DFT results

Hg₄LiMgSc₂ (R3̄m) was studied in r2SCAN, where its Drude plasma frequency equals 5.03 eV, its RMS Fermi velocity equals 7.35 ×10⁵ m/s, its interconnect figure of merit ρλ equals 14.9 ×10⁻¹⁶ Ω m², its minimum plasma energy ħω_p equals 4.95 eV, its Drude plasma energy (maximum over directions) equals 5.07 eV and its figure of merit ρλ along the optimal transport axis equals 14.6 ×10⁻¹⁶ Ω m².

AcCrO₆U (P3̄1c) was studied in r²SCAN+U, where its Néel temperature equals 1.8 K, its MFA critical temperature T_c equals 2.1 K, its paramagnetic Curie–Weiss temperature equals -0.012 K, its spin-wave bandwidth equals 0.45 meV and its maximum spin-wave velocity equals 0.15 km/s.

Within r2SCAN, Au₄InZn (P2₁/m) is found to have a real part ε_1 of the complex permittivity for 633 nm light of -19 and an absorptive part ε_2 of the complex permittivity for 633 nm light of 14.

Within HSE06, BaFScSi (P4/nmm) is found to have a computed direct band gap of 1.400 eV, a polycrystalline shear modulus in the Voigt-Reuss-Hill approximation of 24.42 GPa, a Hill Young's modulus E_H of 61.69 GPa, an elastic tensor component C11 of 93.95 GPa, an elastic tensor component C12 of 21.33 GPa and an elastic tensor component C13 of 30.34 GPa.

Within r²SCAN+rVV10, GaCrSe3 (Cmc21) is found to have a C11 of 117 GPa, a C12 of 17.5 GPa, a C13 of 35.7 GPa, a C22 of 43.0 GPa, a C23 of 12.5 GPa and a C33 of 134 GPa.

1T-manganese diselenide was studied in r²SCAN+rVV10, where its principal EFG component V_zz at the Mn site equals 0.35 ×10²¹ V/m², its asymmetry parameter of the electric field gradient at Mn equals 0.00, its magnitude of the Mn quadrupole coupling constant equals 2.76 MHz, its highest nuclear quadrupole resonance frequency of manganese equals 0.827 MHz, its principal EFG component V_zz at the Se site equals 1.24 ×10²¹ V/m² and its asymmetry parameter of the electric field gradient at Se equals 0.00.

Ag₃CN₃O₆S (P1̄) was studied in r2SCAN, where its bulk elastic modulus equals 33 GPa.

Sr on Ag's site in AgMg2InSe4 (I-42m) was studied in HSE06, where its trap level E_t − E_v (+/0) equals 2.18 eV and its trap depth E_c − E_t (+/0) equals 0.04 eV.

Ni4PdIn (F-43m) was studied in r2SCAN, where its total magnetic moment per atom equals 0.28 μB per atom.

FeNb₃Ta₄ (P4/mmm) was studied in r2SCAN, where its volume scaling exponent of the magnetic moment equals 2.67 and its bulk modulus equals 187 GPa.

NiRuSb₄ (P2/m) was studied in r2SCAN, where its n(Sb 5p) per atom summed over filled states equals 3.3 and its occupied Sb 5p band centre relative to E_F equals -3.49 eV.

Within mBEEF, the (100) surface of MoNi₂Pt (I4/mmm) (3.7 Å thin film) is found to have a WF of 5.08 eV.

Rh₂Ta (Cmcm) was studied in optPBE-vdW, where its computed band gap equals 0.00 eV.

Within r2SCAN, ordered Mg₀.₅Zn₁.₅Hf (P4/mmm) is found to have a principal EFG component V_zz at the Mg site of 0.16 ×10²¹ V/m², an asymmetry parameter of the electric field gradient at Mg of 0.00, a magnitude of the Mg quadrupole coupling constant of 0.754 MHz, a highest nuclear quadrupole resonance frequency of magnesium of 0.226 MHz, a principal EFG component V_zz at the Hf site of 7.24 ×10²¹ V/m² and an asymmetry parameter of the electric field gradient at Hf of 0.00.

Within r2SCAN, LiEuN (P42/mmc) is found to have a largest atomic magnetic moment of 6.57 Bohr magnetons, a net magnetization of 1.65 T, an abs(P(E_F)) of 94 % and an E(lowest non-FM order) − E(FM) of 37 meV per magnetic atom.

rhombohedral praseodymium orthoaluminate was studied in PBEsol+SOC, where its total magnetic moment per atom equals 0.39 μB per atom.

Within r²SCAN+rVV10, CaISbYb (R3m) is found to have a heat of formation of -1.42 eV atom⁻¹.

Within r2SCAN, B₂CaO₆Y (R3̄) is found to have a bulk elastic modulus of 102 GPa.

Within HSE06 with spin–orbit coupling, hole-type charge carriers in S₃SnTi (Pnma) is found to have a Seebeck coefficient α for a doping density of 1e+18/cm³ at 300 K of 473 uV/K, a Seebeck coefficient α for a doping density of 1e+19/cm³ at 300 K of 278 uV/K, a Seebeck coefficient α for a doping density of 1e+20/cm³ at 300 K of 107 uV/K and a Seebeck coefficient α for a doping density of 1e+21/cm³ at 300 K of 21 uV/K.

H₈HfK₂Sr (I4̄) was studied in r2SCAN, where its n(K 3p) per atom summed over filled states equals 6.0, its DOS-weighted average of E − E_VBM over occupied K 3p states equals -12.74 eV, its n(Hf 5d) per atom summed over filled states equals 3.0, its DOS-weighted average of E − E_VBM over occupied Hf 5d states equals -0.87 eV, its n(H 1s) per atom summed over filled states equals 1.4 and its DOS-weighted average of E − E_VBM over occupied H 1s states equals -1.31 eV.

Within PBEsol, α-germanium(II) telluride (uniaxially strained by +1% along [11̄00], zero transverse strain) is found to have a computed direct band gap of 0.544 eV.

Hole-type charge carriers in LGS (P3) was studied in r²SCAN with spin–orbit coupling (remark: The holes are so heavy that they may hop rather than move in bands, which the calculation assumes), where its largest ratio of power factor to scattering time at 300 K equals 11 ×10¹⁰ W/(m K² s), its largest ratio of power factor to scattering time at 600 K equals 11 ×10¹⁰ W/(m K² s) and its largest ratio of power factor to scattering time at 900 K equals 11 ×10¹⁰ W/(m K² s).

ZnTi(BO3)2 (R-3) was studied in r2SCAN, where its mean atomic volume equals 9.1 Å³/atom.

hexagonal ZnO (0001)A/trigonal ZrSe₂ (0001) was studied in r²SCAN+rVV10 with HSE06 band edges, where its barrier height for holes going from ZnO to ZrSe₂ equals -1.89 eV and its barrier height for electrons going from ZrSe₂ to ZnO equals -0.215 eV.

Within PBEsol+DMFT, Zr2CoNi (P21/m) is found to have a computed band gap of 0.00 eV.

Within r2SCAN, CaCd₂F₉K₃ (P3̄m1) is found to have an electron effective mass m_n* (density of states) of 0.55 m₀, an effective conduction band density of states (300 K) of 1e+19 cm⁻³, a CB1–CB2 separation of 2.65 eV, a m_h of 2.3 m₀, a hole DOS effective mass of 11 m₀ and an effective density of states in the valence band at 300 K of 8.6e+20 cm⁻³.

Na4PoS (I41/amd) was studied in HSE06, where its computed E_g (direct) equals 2.35 eV, its computed band gap in the presence of spin-orbit coupling equals 1.86 eV and its computed lowest direct bandgap including spin-orbit interaction equals 1.86 eV.

Within r2SCAN, BaO₆Si₂Sn (Cmcm) is found to have a principal EFG component V_zz at the Si site of -2.69 ×10²¹ V/m² and an asymmetry parameter of the electric field gradient at Si of 0.89.

Within MN15-L, HfNW (P31m) is found to have a DOS near E_F (about ±0.2 eV) of 0.277 states/eV per atom.

Within r2SCAN, O₅Tl₄W (I4) is found to have an ε_s of 36.7.

rocksalt lead polonide was studied in r²SCAN with spin–orbit coupling (remark: The undoped crystal's own electrons and holes change the coefficient by 10 μV/K or more up to 10¹⁹ per cm³ at 300 K, up to 10²⁰ at 600 K and up to 10²⁰ at 900 K, and the second set's often at heavier doping and lower temperature too. Those values hang on the overlap, and on giving electrons and holes the same relaxation time. r2SCAN can close a real gap. HSE06 gives these bands no gap), where its intrinsic σ/τ at 300 K equals 15 ×10¹⁸ per Ω m s, its intrinsic σ/τ at 600 K equals 33 ×10¹⁸ per Ω m s and its intrinsic σ/τ at 900 K equals 55 ×10¹⁸ per Ω m s.

Within MACE-MPA-0 (machine-learned potential), CuNiZr (I4mm) is found to have an elastic tensor component C44 of 55.46 GPa, a Poisson's ratio (Voigt–Reuss–Hill average) of 0.301, a longitudinal sound speed in the polycrystalline material of 5.209 km/s, a v_t (polycrystal) of 2.780 km/s and a θ_D from the mean sound velocity of 372.4 K.